Computed values

PET-OMAD-S (machine-learned potential) run on tetragonal K3Cl2Br (I4/mmm, No. 139) finished: unit cell volume = 385.1 Å³, number of atoms in the cell = 12
r2SCAN+rVV10 run on orthorhombic CuSc2Te2F4 (Pmm2, No. 25) finished: unit cell volume = 1286 Å³, number of atoms in the cell = 63, volume per atom = 20.42 Å³
r2SCAN run on cubic LiMnF3 (Pm-3m, No. 221) finished: unit cell volume = 46.85 Å³, number of atoms in the cell = 5, volume per atom = 9.370 Å³
r2SCAN run on trigonal GaAlP2 (P3m1, No. 156) finished: conventional cell volume = 81.54 Å³, number of formula units Z = 1
r2SCAN run on tetragonal LiMnSe2 (I41/amd, No. 141) finished: unit cell volume (16 atoms) = 303.8 Å³
LDA run on hexagonal VNb2CN2 (P-6m2, No. 187) finished: cell volume V (Z = 1) = 60.07 Å³
r2SCAN run on rhombohedral SbGeSi6 (R3, No. 146) finished: unit-cell volume (hexagonal axes, Z = 3) = 484.1 Å³
PBEsol run on orthorhombic ordered Mg0.5Cd0.5Se (Amm2, No. 38) finished: unit-cell volume = 450.0 Å³, number of atoms in the cell = 16